DFT results

[r²SCAN] beryllium molybdate (I-4): formation energy from the elements = -2.36 eV atom⁻¹